- Ac3ZrAs5 in P63/m: r²SCAN conventional cell volume (18 atoms) 479.2 Å³
- Cs2Na2OIBr in I4mm, no. 107: r²SCAN conventional cell volume 459.2 Å³, number of atoms in the cell 14
- InSnTe2 in P4/mmm, no. 123: LDA conventional cell volume 116.6 Å³, number of formula units Z 1
- RbSiH2 in C2, no. 5: GGA-PBEsol conventional cell volume 369.9 Å³, number of atoms in the cell 16
- Ca3YAu4Li4 in Cm, no. 8: r²SCAN+SOC conventional cell volume (Z = 2) 512.2 Å³
- TiHfO4 in Cmmm, no. 65: WC conventional cell volume (12 atoms) 136.8 Å³
- fcc copper: r²SCAN+rVV10 conventional cell volume (4 atoms) 45.16 Å³
- Sr2CoTaO6 in Fm-3m: r²SCAN+U conventional cell volume 469.6 Å³, number of formula units Z 4
- Mo2Ru6H3 in P-3m1, no. 164: GGA-PBE conventional cell volume (11 atoms) 119.6 Å³
- Ga3Al2N2P3 in R3m: GGA-PBEsol conventional cell volume (hexagonal axes, Z = 3) 495.3 Å³, volume per atom 16.51 Å³
- Hg3Be2Se4Te in Imm2: HSE conventional cell volume 493.1 Å³, number of atoms in the cell 20
- ScGaAl in P4/nmm: MACE-MPA-0 (machine-learned potential) conventional cell volume 108.7 Å³, number of formula units Z 2
- Ca4Sb2N in I4/mmm: PET-OMAD-S (machine-learned potential) conventional cell volume 355.0 Å³, number of atoms in the cell 14
- Zr4Ag3Au5 in I4mm, no. 107: r²SCAN conventional cell volume (24 atoms) 460.5 Å³, volume per atom 19.19 Å³
- α-zirconium tungstate: PBE+U conventional cell volume (44 atoms) 801.7 Å³
- ZrPtSe3Te in P3m1, no. 156: vdW-DF2 conventional cell volume (6 atoms) 170.3 Å³, volume per atom 28.39 Å³
- Ni3Fe3Cu2 in Cmmm: GGA-PBEsol conventional cell volume 175.6 Å³, number of atoms in the cell 16, volume per atom 10.97 Å³
- rutile vanadium dioxide in P4_2/mnm, no. 136: SevenNet-0 (machine-learned potential) (remark: doubtful: it relaxed to a cell whose proportions differ from the given one's by over 8%) conventional cell volume (6 atoms) 61.88 Å³, volume per atom 10.31 Å³
- CuAu6Zn in P4/mmm, no. 123: r²SCAN conventional cell volume 131.0 Å³, number of atoms in the cell 8, volume per atom 16.38 Å³
- Cu5Zn2Ga in I4/mmm, no. 139: r²SCAN conventional cell volume (Z = 2) 197.0 Å³, volume per atom 12.31 Å³
- Y4PdPS2 in P2/m, no. 10: r²SCAN conventional cell volume 179.1 Å³, number of formula units Z 1
- Ag6ZnIn in R-3, no. 148: r²SCAN conventional cell volume (hexagonal axes) 433.7 Å³, number of atoms in the cell 24
- PrAlO3 (praseodymium aluminate) in R-3c, no. 167: GGA-PBEsol conventional cell volume (hexagonal axes, 30 atoms) 314.2 Å³
- CrTi5(PO4)6 in P1, no. 1: r²SCAN+U conventional cell volume 439.6 Å³, number of atoms in the cell 36, volume per atom 12.21 Å³
- TiCuPt3Al in Amm2: EAM (force field) (remark: doubtful: it relaxed to a cell whose proportions differ from the given one's by over 8%) conventional cell volume 180.8 Å³, number of formula units Z 2
- MgS (magnesium sulfide) in F-43m, no. 216: PET-OMat-S (machine-learned potential) conventional cell volume 184.8 Å³, number of atoms in the cell 8
- MoRh2Ir in Cmcm: r²SCAN conventional cell volume 226.1 Å³, number of atoms in the cell 16
- Ca8In2Sn in C2/m: r²SCAN conventional cell volume (Z = 2) 732.8 Å³, volume per atom 33.31 Å³
- CrWO4 in I41md: r²SCAN+U conventional cell volume (Z = 4) 256.6 Å³
- Cu2Zn3 in Fdd2, no. 43: GGA-PBEsol conventional cell volume 505.8 Å³, number of atoms in the cell 40
- Rb2OSeCl4 in Cmcm, no. 63: r²SCAN+rVV10 conventional cell volume (Z = 4) 891.5 Å³
- LaCu2GaGe in P4/nmm, no. 129: GGA-PBEsol conventional cell volume (Z = 2) 176.0 Å³